Computed values

With DFT-r2SCAN, we obtain for TiMoSi4 (space group F222) a unit cell volume (24 atoms) of 327.7 Å³.
Calculations on SrGeOSe2 (space group P212121, orthorhombic) with DFT-PBEsol yield a unit cell volume (20 atoms) of 481.6 Å³.
With RPBE, we obtain for Zn3As2 (trizinc diarsenide) (space group Pn-3m, cubic) a unit cell volume of 213.8 Å³, a number of atoms in the cell of 10 and a volume per atom of 21.38 Å³.
With DFT-r2SCAN, we obtain for Mn4GaC2As (space group P-6m2) a unit cell volume (Z = 1) of 91.12 Å³.